Simulation summary

cubic Zr₆Zn₂₃ (space group Fm3̄m) | r2SCAN | mean Bader charge (Zr): 1.18 e | mean Bader charge (Zn): -0.31 e
Zn3SnSb3 (space group R-3) | r²SCAN+rVV10 | mean Bader charge (Zn): 0.29 e | mean Bader charge (Sn): 0.54 e | mean Bader charge (Sb): -0.47 e
TiPdCu (space group I4mm) | r2SCAN | mean Bader charge (Ti): 1.49 e | mean Bader charge (Pd): -1.03 e | mean Bader charge (Cu): -0.46 e
rhombohedral La₁₆Mg₃Ni₄Al (space group R3m) | r2SCAN | mean Bader charge (La): 0.60 e | mean Bader charge (Mg): -0.32 e | mean Bader charge (Ni): -1.66 e | mean Bader charge (Al): -2.03 e
monoclinic CaAg₃O(PO₄)₃ (space group P2₁/m) | r2SCAN | mean Bader charge (Ag): 1.32 e | mean Bader charge (Ca): 1.69 e | mean Bader charge (P): 3.86 e | mean Bader charge (O): -1.32 e
orthorhombic Zr₆MnRu₅ (space group Immm) | r2SCAN | mean Bader charge (Zr): 1.50 e | mean Bader charge (Mn): -0.87 e | mean Bader charge (Ru): -1.62 e
Ta2W (space group I4/mmm) | r2SCAN | mean Bader charge (Ta): 0.39 e | mean Bader charge (W): -0.79 e
monoclinic Zr₈C₂N₃ (space group C2/m) | r2SCAN | mean Bader charge (Zr): 1.30 e | mean Bader charge (C): -2.28 e | mean Bader charge (N): -1.96 e
LaNb3O9 (space group P21/m) | r2SCAN | mean Bader charge (La): 2.24 e | mean Bader charge (Nb): 2.90 e | mean Bader charge (O): -1.21 e
orthorhombic Y₂Au₅Ga₃ (space group Cmc2₁) | r2SCAN | mean Bader charge (Y): 1.79 e | mean Bader charge (Au): -0.91 e | mean Bader charge (Ga): 0.32 e
La2NiRh3Si4 (space group P-4m2) | r2SCAN | mean Bader charge (La): 1.57 e | mean Bader charge (Ni): -0.33 e | mean Bader charge (Rh): -1.26 e | mean Bader charge (Si): 0.24 e
tetragonal Cs₂NpBr₅Cl (space group I4mm) | r²SCAN+U | mean Bader charge (Cs): 0.88 e | mean Bader charge (Np): 2.18 e | mean Bader charge (Br): -0.65 e | mean Bader charge (Cl): -0.68 e